orthorhombic V6WFe (Amm2, #38), biaxially strained by +0.5% in the (001) plane / PBEsol / volume 13 Å³ per atom
orthorhombic Zr6MoRu5 (Cmmm, #65) / r2SCAN / shear modulus 84.3 GPa / Young's modulus 220 GPa / Poisson ratio 0.30 / density 9.10 g/cm³ / hydrostatic bulk modulus 186 GPa / universal anisotropy index 0.59
trigonal Bi3PoCl7 (P3m1, #156) / r2SCAN+rVV10 / volume 33 Å³ per atom
BaTlInAs2 (C2/m) / r2SCAN+rVV10 / electron effective mass 0.54 electron masses
monoclinic Y2Sc4C3S3 (C2/c, #15) / r2SCAN / nearest neighbours (Sc–C) 2.31 Å / nearest neighbours (Y–C) 2.44 Å / nearest neighbours (Sc–S) 2.71 Å
hexagonal Y3In (P63/mmc, #194), (10-13) surface / r2SCAN / surface energy 1.1 J/m²
Y3Ir2Ga9 (Immm) / r2SCAN / electrons per atom (filled shells, Y 4d) 2.2 / band centre from the Fermi level (filled shells, Y 4d) -2.96 eV / electrons per atom (filled shells, Ir 5d) 8.1 / band centre from the Fermi level (filled shells, Ir 5d) -3.06 eV / electrons per atom (filled shells, Ga 4s) 1.0 / band centre from the Fermi level (filled shells, Ga 4s) -7.52 eV
cubic Sr2AuAs (Fm-3m, #225) / HSE06 with spin–orbit coupling / undoped Seebeck coefficient (600 K) -97 μV/K / undoped Seebeck coefficient (900 K) -62 μV/K
tetragonal TbIr4B4 (P42/n, #86) / r2SCAN+rVV10 (remark: 4f moments left out) / magnetic moment 0.0 μB per atom
cubic CaYIr4 (F-43m, #216), biaxially strained by +3% in the (001) plane / OFR2 / volume 18 Å³ per atom
herbertsmithite (Cu3Zn(OH)6Cl2) / HSE06 / calculated band gap 3.9 eV
monoclinic Au2SiTe3 (Cm, #8) / SevenNet-0 (machine-learned potential) / bulk modulus 36 GPa
monoclinic PS2 (C2, #5) / r2SCAN+rVV10 / layer thickness between outermost nuclei 2.57 Å / layer spacing in the crystal 4.76 Å / shortest contact between layers 3.29 Å
monoclinic Au5Ga (P21/m, #11) / r2SCAN / states at Fermi level with spin-orbit coupling 0.26 per eV per atom
cubic aluminium (Al) (P4132, #213) / r2SCAN / mean Bader charge (Al) 0.00 e
orthorhombic molybdenum boron carbide (Mo2BC) (Amm2, #38) / r2SCAN+rVV10 / formation energy 0.1 eV per atom